* ScB$_2$N$_3$ (Fmm2): rev-vdW-DF2 volume of the conventional unit cell 236.5 Å³, number of atoms in the cell 24
* CrRh2Cu (P4/mmm): DFT (r2SCAN) volume of the conventional unit cell (Z = 1) 52.36 Å³
* sodium perrhenate (NaReO$_4$) (Cmcm): r2SCANh volume of the conventional unit cell (24 atoms) 389.8 Å³
* La$_3$BiO$_7$ (Cmcm): DFT (r2SCAN) volume of the conventional unit cell 703.6 Å³, number of formula units Z 4
* LuAuO$_2$ (R$\bar{3}$m): PET-OMAD-S (machine-learned potential) volume of the conventional unit cell (hexagonal axes, Z = 3) 183.9 Å³, volume per atom 15.33 Å³
* HgBa$_2$Ca$_2$Pd$_3$O$_8$ (P4/mmm): PET-OMat-S (machine-learned potential) volume of the conventional unit cell 265.1 Å³, number of formula units Z 1, volume per atom 16.57 Å³
* Pt$_3$Zn$_3$As$_2$ (Pmm2): DFT (PBEsol) volume of the conventional unit cell 122.8 Å³, number of formula units Z 1
* calcium bismuthide (Ca$_3$Bi$_2$) (P$\bar{3}$m1): DFT (PBEsol) volume of the conventional unit cell 168.9 Å³, number of formula units Z 1
* orthorhombic chrome carbide: DFT (PBEsol) volume of the conventional unit cell 170.0 Å³, number of atoms in the cell 20
* ZnHg$_4$Se$_2$Te$_3$ (C2/m): DFT (PBEsol) volume of the conventional unit cell 493.4 Å³, number of atoms in the cell 20
* antifluorite sodium telluride: r2SCAN+D3 volume of the conventional unit cell 374.4 Å³, number of atoms in the cell 12
* Na$_2$Zn$_3$SnAs$_4$ (Cm): DFT (r2SCAN) volume of the conventional unit cell 450.2 Å³, number of atoms in the cell 20
* YbAu$_2$ (I4/mmm): DFT (r2SCAN) volume of the conventional unit cell 124.9 Å³, number of atoms in the cell 6
* Mn$_3$Ga$_2$Al$_2$ (I4/mmm): DFT (r2SCAN) volume of the conventional unit cell 200.1 Å³, number of formula units Z 2, volume per atom 14.29 Å³
* BeZn$_4$S$_4$Te (R3m): DFT (PBEsol) volume of the conventional unit cell (hexagonal axes, 30 atoms) 594.1 Å³
* Li4CrMoO6 (C2): r2SCAN+U volume of the conventional unit cell (Z = 2) 214.3 Å³, volume per atom 8.930 Å³
* InGa3NAs3 (Pm): DFT (r2SCAN) volume of the conventional unit cell 165.0 Å³, number of atoms in the cell 8, volume per atom 20.62 Å³
* RbCa(OH)3 (R3c): r2SCAN+rVV10 volume of the conventional unit cell (hexagonal axes, 48 atoms) 599.0 Å³, volume per atom 12.48 Å³
* KYO$_2$ (P6$_3$/mmc): hybrid DFT (HSE06) volume of the conventional unit cell 128.2 Å³, number of atoms in the cell 8
* K$_2$ZnZrO$_4$ (F$\bar{4}$3m): PET-MAD-S 1.6 (machine-learned potential) volume of the conventional unit cell 696.5 Å³, number of atoms in the cell 32
* La3CuN3 (P4/mmm): DFT (r2SCAN) volume of the conventional unit cell 124.7 Å³, number of formula units Z 1, volume per atom 17.82 Å³
* tetragonal Ru2CeSi2 (I4/mmm): LDA+U volume of the conventional unit cell 162.6 Å³, number of formula units Z 2
* Y$_5$SbTe$_5$ (C2/m): r2SCAN+rVV10 volume of the conventional unit cell 689.5 Å³, number of atoms in the cell 22
* Cr$_2$Mn (Cmcm): hybrid DFT (HSE06) volume of the conventional unit cell 130.6 Å³, number of atoms in the cell 12